DFT results

Formula, Space group, Method, Lowest zone-centre optic mode frequency (negative when imaginary) [cm^-1]
Cu2HgBr2I2, P1, DFT-r2SCAN, 30.44
Ag2SnSb2, R-3m, DFT-PBEsol, 62.12
BiBr3, C2/m, r2SCAN+rVV10, 35.59
TaPd, P4/nmm, DFT-PBEsol, 133.6